With a fit to the RPA's screening (on r²SCAN's bands), we obtain for NaLi3(NH2)4 (space group I-4) an inverse range of the screening of 1.27 Å⁻¹. With a fit to the RPA's screening (on r²SCAN's bands), we obtain for α-aluminium trifluoride an inverse range of the screening of 1.52 Å⁻¹. With a fit to the RPA's screening (on r²SCAN's bands), we obtain for SbAsO4 (space group P2_1/m) an inverse range of the screening of 1.31 Å⁻¹. With a fit to the RPA's screening (on r²SCAN's bands), we obtain for Cs8Zn3BeTi4O16 (space group C2) an inverse range of the screening of 1.31 Å⁻¹. With a fit to the RPA's screening (on r²SCAN's bands), we obtain for orthorhombic ZnGeN2 (space group Pna21) an inverse range of the screening of 1.41 Å⁻¹. Calculations on chalcopyrite CdSnP2 (space group I-42d) with a fit to the RPA's screening (on r²SCAN's bands) yield an inverse range of the screening of 1.20 Å⁻¹. Calculations on SnGeSi2 (space group I-42d) with a fit to the RPA's screening (on r²SCAN's bands) yield an inverse range of the screening of 1.19 Å⁻¹.